Calculations on the Sr-Pt-In-Ga compound Sr2Pt3InGa4 (P-4m2) with r2SCAN yield an elastic constant (C11) of 121 GPa, an elastic constant (C12) of 65.4 GPa, an elastic constant (C13) of 82.4 GPa, an elastic constant (C33) of 139 GPa, an elastic constant (C44) of 36.2 GPa and an elastic constant (C66) of 20.2 GPa.
Calculations on the Sc-Zr-Sn compound ScZr3Sn (P-1) with r2SCAN yield an elastic constant (C44) of 31.8 GPa, an elastic constant (C55) of 29.9 GPa, an elastic constant (C66) of 39.9 GPa, an elastic constant (C14) of 2.7 GPa, an elastic constant (C15) of 1.5 GPa and an elastic constant (C16) of 0.7 GPa.
Calculations on LaIr2Si2N (I4/mmm) with r2SCAN yield an elastic constant (C11) of 304 GPa, an elastic constant (C12) of 155 GPa, an elastic constant (C13) of 128 GPa, an elastic constant (C33) of 395 GPa, an elastic constant (C44) of 87.3 GPa and an elastic constant (C66) of 135 GPa.
With r2SCAN, we obtain for manganese cobalt boride (Mn2CoB2) (P4/mbm) an elastic constant (C11) of 417 GPa, an elastic constant (C12) of 94.0 GPa, an elastic constant (C13) of 153 GPa, an elastic constant (C33) of 350 GPa, an elastic constant (C44) of 202 GPa and an elastic constant (C66) of 160 GPa.
With r2SCAN+rVV10, we obtain for C10H18CaCl2N2O4 (P21/c) an elastic constant (C44) of 8.8 GPa, an elastic constant (C55) of 6.2 GPa, an elastic constant (C66) of 5.3 GPa, an elastic constant (C15) of 0.3 GPa, an elastic constant (C25) of -1.8 GPa and an elastic constant (C35) of 1.6 GPa.
Calculations on KGdGeS4 (P21) with r2SCAN+rVV10 yield an elastic constant (C46) of 0.2 GPa.
Calculations on copper nickel gallium fluoride (CuNiGaF6) (P-31c) with r2SCAN+U yield an elastic constant (C11) of 137 GPa, an elastic constant (C12) of 84.9 GPa, an elastic constant (C13) of 49.6 GPa, an elastic constant (C33) of 67.4 GPa, an elastic constant (C44) of 3.9 GPa and an elastic constant (C15) of -2.6 GPa.
Calculations on tin iridium telluride (SnIrTe4) (C2/m) with r2SCAN+rVV10 yield an elastic constant (C44) of 37.9 GPa, an elastic constant (C55) of 28.9 GPa, an elastic constant (C66) of 12.9 GPa, an elastic constant (C15) of -19.7 GPa, an elastic constant (C25) of 1.3 GPa and an elastic constant (C35) of -23.0 GPa.
Calculations on lanthanum yttrium aluminum carbide (La2YAlC) (P4/mmm) with r2SCAN yield an elastic constant (C11) of 121 GPa, an elastic constant (C12) of 26.4 GPa, an elastic constant (C13) of 35.9 GPa, an elastic constant (C33) of 137 GPa, an elastic constant (C44) of 47.6 GPa and an elastic constant (C66) of 33.8 GPa.
Calculations on AlNbO4 (Pnc2) with r2SCAN yield an elastic constant (C44) of 69.2 GPa, an elastic constant (C55) of 57.6 GPa and an elastic constant (C66) of 111 GPa.
Calculations on copper antimonide (Cu5Sb) (Cmmm) with r2SCAN yield an elastic constant (C44) of 49.4 GPa, an elastic constant (C55) of 56.6 GPa and an elastic constant (C66) of 51.1 GPa.
Calculations on metanatrolite (Na2Al2Si3O10) (C2) with r2SCAN yield an elastic constant (C11) of 64.9 GPa, an elastic constant (C12) of 23.3 GPa, an elastic constant (C13) of 31.5 GPa, an elastic constant (C22) of 117 GPa, an elastic constant (C23) of 19.3 GPa and an elastic constant (C33) of 72.3 GPa.
With r2SCAN, we obtain for the Mn-Ru-Al compound MnRu3Al2 (Cmmm) an elastic constant (C44) of 144 GPa, an elastic constant (C55) of 143 GPa and an elastic constant (C66) of 99.9 GPa.
Calculations on the Zr-V-Pt compound ZrVPt6 (P4/mmm) with r2SCAN yield an elastic constant (C11) of 346 GPa, an elastic constant (C12) of 194 GPa, an elastic constant (C13) of 191 GPa, an elastic constant (C33) of 349 GPa, an elastic constant (C44) of 131 GPa and an elastic constant (C66) of 137 GPa.
With r2SCAN+rVV10, we obtain for C10H14N3NaO5S (P-1) an elastic constant (C45) of 7.7 GPa, an elastic constant (C46) of -1.0 GPa and an elastic constant (C56) of -4.8 GPa.
With r2SCAN, we obtain for TlC3H2Se (P-1) an elastic constant (C11) of 30.6 GPa, an elastic constant (C12) of 9.0 GPa, an elastic constant (C13) of 6.8 GPa, an elastic constant (C22) of 20.9 GPa, an elastic constant (C23) of 12.5 GPa and an elastic constant (C33) of 57.1 GPa.
Calculations on thorium tantalum oxide (Th2Ta2O9) (C2221) with r2SCAN yield an elastic constant (C44) of 86.9 GPa, an elastic constant (C55) of 77.6 GPa and an elastic constant (C66) of 58.9 GPa.
With r2SCAN, we obtain for SrCaZnAsP (Cmc21) an elastic constant (C44) of 32.3 GPa, an elastic constant (C55) of 40.9 GPa and an elastic constant (C66) of 46.3 GPa.
With r2SCAN+rVV10, we obtain for C7H11NO7 (P21) an elastic constant (C11) of 42.2 GPa, an elastic constant (C12) of 16.1 GPa, an elastic constant (C13) of 24.3 GPa, an elastic constant (C22) of 25.4 GPa, an elastic constant (C23) of 11.8 GPa and an elastic constant (C33) of 34.4 GPa.
With r2SCAN+U, we obtain for copper manganese oxide (CuMn4O8) (C2/m) an elastic constant (C11) of 116 GPa, an elastic constant (C12) of 37.0 GPa, an elastic constant (C13) of 0.0 GPa, an elastic constant (C22) of 340 GPa, an elastic constant (C23) of 49.0 GPa and an elastic constant (C33) of 173 GPa.
Calculations on graphite (carbon) (P63/mmc) with r2SCAN+rVV10 yield an elastic constant (C11) of 1106 GPa, an elastic constant (C12) of 191 GPa, an elastic constant (C13) of -4.5 GPa, an elastic constant (C33) of 41.5 GPa and an elastic constant (C44) of 4.3 GPa. In the lab, it shows a C11 of 1109 GPa (graphite), a C12 of 180 GPa (graphite, single crystal, 293 K), a C13 of 15 GPa (graphite, velocity of sound), a C33 of 36.5 GPa (graphite, velocity of sound) and a C44 of 4 GPa (graphite, velocity of sound).
Calculations on NbSe3 (P21/m) with r2SCAN+rVV10 yield an elastic constant (C46) of 12.8 GPa.
With r2SCAN, we obtain for Bi3InO6 (R-3) an elastic constant (C11) of 115 GPa, an elastic constant (C12) of 43.6 GPa, an elastic constant (C13) of 49.6 GPa, an elastic constant (C33) of 108 GPa, an elastic constant (C44) of 31.7 GPa and an elastic constant (C14) of -4.4 GPa.
With r2SCAN+rVV10, we obtain for C22H23ClN2O3 (P1) an elastic constant (C24) of 4.2 GPa, an elastic constant (C25) of -2.8 GPa, an elastic constant (C26) of -1.5 GPa, an elastic constant (C34) of 0.8 GPa, an elastic constant (C35) of 4.7 GPa and an elastic constant (C36) of -0.5 GPa.
Calculations on LaSc2Ga6 (P6/mmm) with r2SCAN yield an elastic constant (C11) of 185 GPa, an elastic constant (C12) of 62.6 GPa, an elastic constant (C13) of 33.6 GPa, an elastic constant (C33) of 112 GPa and an elastic constant (C44) of 41.9 GPa.
Calculations on Ta9O21(AsO4) (I-4) with r2SCAN yield an elastic constant (C11) of 325 GPa, an elastic constant (C12) of 101 GPa, an elastic constant (C13) of 125 GPa, an elastic constant (C33) of 369 GPa, an elastic constant (C44) of 56.8 GPa and an elastic constant (C66) of 147 GPa.
With r2SCAN+rVV10, we obtain for ordered SnTe0.5Se0.5 (R3m) an elastic constant (C11) of 51.1 GPa, an elastic constant (C12) of 23.4 GPa, an elastic constant (C13) of 17.3 GPa, an elastic constant (C33) of 24.5 GPa, an elastic constant (C44) of 12.7 GPa and an elastic constant (C14) of -4.9 GPa.
Calculations on Rb2AgAsS4 (P-1) with r2SCAN+rVV10 yield an elastic constant (C24) of -1.7 GPa, an elastic constant (C25) of -2.2 GPa, an elastic constant (C26) of -6.3 GPa, an elastic constant (C34) of -0.2 GPa, an elastic constant (C35) of -4.0 GPa and an elastic constant (C36) of 2.3 GPa.
Calculations on NaCu2(SeO4)2(OH)2 (C2/m) with r2SCAN yield an elastic constant (C44) of 28.2 GPa, an elastic constant (C55) of 29.1 GPa, an elastic constant (C66) of 27.0 GPa, an elastic constant (C15) of 6.6 GPa, an elastic constant (C25) of 8.4 GPa and an elastic constant (C35) of -1.3 GPa.
Calculations on ScFe4B2 (Cmmm) with r2SCAN yield an elastic constant (C11) of 265 GPa, an elastic constant (C12) of 78.1 GPa, an elastic constant (C13) of 185 GPa, an elastic constant (C22) of 375 GPa, an elastic constant (C23) of 78.4 GPa and an elastic constant (C33) of 198 GPa.
With r2SCAN+U, we obtain for bismuth manganese iridium oxide (Bi2MnIrO8) (Cmmm) an elastic constant (C11) of 315 GPa, an elastic constant (C12) of -17.7 GPa, an elastic constant (C13) of 143 GPa, an elastic constant (C22) of 240 GPa, an elastic constant (C23) of 57.8 GPa and an elastic constant (C33) of 293 GPa.
With r2SCAN+U, we obtain for calcium vanadium molybdenum oxide (CaVMoO6) (Cc) an elastic constant (C44) of 44.6 GPa, an elastic constant (C55) of 44.7 GPa, an elastic constant (C66) of 58.6 GPa, an elastic constant (C15) of 15.9 GPa, an elastic constant (C25) of -18.6 GPa and an elastic constant (C35) of 1.8 GPa.